{"compound": "AuPtY2", "space_group": "Fm-3m", "method": "PBEsol", "min. optical phonon freq. at Γ (imag. as negative) [cm^-1]": 43.77, "orientation-averaged linear thermal expansion coefficient αL(300 K) [×10⁻⁶ K⁻¹]": 13.93, "Gruneisen gamma at room temperature": 2.366, "isobaric heat capacity Cp at room temperature [J/(mol K)]": 102.48, "entropy at 298.15 K [J/(mol K)]": 199.60}
{"compound": "PdAl2", "space_group": "Fm-3m", "method": "PET-OMAD-S (machine-learned potential)", "min. optical phonon freq. at Γ (imag. as negative) [cm^-1]": 244.7, "orientation-averaged linear thermal expansion coefficient αL(300 K) [×10⁻⁶ K⁻¹]": 6.303, "Gruneisen gamma at room temperature": 1.040, "isobaric heat capacity Cp at room temperature [J/(mol K)]": 68.55, "entropy at 298.15 K [J/(mol K)]": 83.13}